Computed values

SrZnCl4 (space group I41/a)
functional: PET-OMAD-S (machine-learned potential)
volume of the unit cell: 590.6 Å³
number of atoms in the cell: 24
volume per atom: 24.61 Å³

In (space group Im-3m)
functional: HSE
volume of the unit cell: 54.03 Å³
number of atoms in the cell: 2

Cr<sub>2</sub>Ti<sub>4</sub>W<sub>2</sub>Ta (space group C2/m)
functional: GGA-PBEsol
unit cell volume: 270.8 Å³
number of atoms in the cell: 18

Mo<sub>13</sub>N<sub>18</sub> (space group P-62m)
functional: r²SCAN
unit-cell volume: 314.0 Å³
number of formula units Z: 1

Ta<sub>2</sub>ThSrO<sub>8</sub> (space group P2)
functional: r²SCAN
cell volume V (Z = 1): 162.4 Å³
volume per atom: 13.53 Å³

In<sub>4</sub>IrCa (space group Pmma)
functional: GGA-PBEsol
unit cell volume: 271.9 Å³
number of formula units Z: 2

Pt<sub>4</sub>Cr<sub>3</sub> (space group I4/mmm)
functional: GGA-PBEsol
conventional cell volume (Z = 2): 188.2 Å³

GaYMgGe<sub>2</sub> (space group P3m1)
functional: MACE-MPA-0 (machine-learned potential)
unit cell volume: 111.3 Å³
number of atoms in the cell: 5
volume per atom: 22.25 Å³